formula	symmetry	method	remark	result
Fe5Al	C2/m	DFT-r2SCAN	-	net moment per formula unit 12.57 μB
CaMgCo₃O₈	Cm, #8	DFT-HSE06	another spin order may be lower	magnetic moment per formula unit 3.00 μB
magnesium tin nitride (MgSnN₂)	Pna2₁, #33	DFT-r2SCAN	-	net magnetic moment 0.00 μB per formula unit
Mn₂CrAl	Fm3̄m, #225	DFT-r2SCAN	-	net magnetic moment per formula unit 4.38 μB